Calculated properties

Crystal & Space group & System & Theory & Result \\
\hline
Pt3SSe2Te3 & P3m1 & +2% uniaxial strain along [1-100] & rVV10 & strain energy 2.854 meV/atom; uniaxial normal stress (compression negative) 1.969 GPa \\
Rh10BP4 & R-3m & - & r2SCAN & electric field gradient V_zz at B -0.48 ×10²¹ V/m²; quadrupole asymmetry parameter for boron 0.00; B NQCC (absolute value) 0.473 MHz; highest-frequency B NQR line 0.237 MHz \\
BaSrSi4 & C2221 & - & r2SCAN & electronic density of states at the Fermi level N(E_F) 0.047 per eV per atom \\
BaCaGa4 & P6/mmm & spin-orbit: if heavy & r2SCAN with the coupling to phonons & Sommerfeld coefficient γ (r2SCAN, SOC-corrected where applicable) 9.60 mJ/(mol K²) \\